Computed values

La3Al (Fm-3m) by DFT (PBE) -> volume of the unit cell (16 atoms) 494.9 Å³